Calculations on monoclinic K$_2$NpS$_6$Zr$_2$ (#12) with r2SCAN+rVV10 yield a states at the Fermi level per eV per atom of its element (Np 6d) of 0.64, a states at the Fermi level per eV per atom of its element (Np 5f) of 0.13, a states at the Fermi level per eV per atom of its element (Zr 4d) of 1.25 and a states at the Fermi level per eV per atom of its element (S 3p) of 0.11.
Calculations on triclinic Ag$_4$CuSe$_4$ (#1) with r2SCAN+rVV10 yield a plasma frequency of 2.96 eV, a rms Fermi velocity of 4.89 ×10⁵ m/s, a resistivity times mean free path of 29.2 ×10⁻¹⁶ Ω m², a lowest plasma frequency of 0.81 eV, a highest plasma frequency of 3.70 eV and a resistivity times mean free path along best axis of 19.0 ×10⁻¹⁶ Ω m².